HSE06 gives C substituting for N (C$_{\mathrm{N}}$) in β-Si$_{3}$N$_{4}$ in P6$_{3}$/m (Wyckoff 2c, x = 1/3, y = 2/3, z = 0.25) a ZPL (e⁻ capture at q = 0) of 3.26 eV, a lattice relaxation energy for electron capture by the 0 charge state of 0.92 eV, an average vibrational quantum for electron capture by a centre of charge 0 of 94 meV, a lower limit of the Huang-Rhys parameter for electron capture at q = 0 of 9.8, a classical barrier for electron capture by multiphonon emission at a center of charge 0 of 1.48 eV and a photoluminescence peak energy for radiative recombination of a conduction-band electron with the defect in charge state 0 of 2.34 eV.
r2SCAN with HSE06 band edges gives O substituting for F (O$_{\mathrm{F}}$) in rutile MgF$_{2}$ a ZPL energy for hole capture by the -1 charge state of 5.16 eV, a d$_{FC}$ (hole capture, initial charge state -1) of 1.76 eV, a mean phonon energy E$_{ph}$ for capture of a hole by the -1 charge state of 62 meV, a lower bound on the HR factor for hole capture at charge -1 of 28.2, a classical barrier height E$_{b}$ for nonradiative h⁺ capture at q = -1 of 1.63 eV and an emission peak energy for radiative hole capture in charge state -1 of 3.39 eV.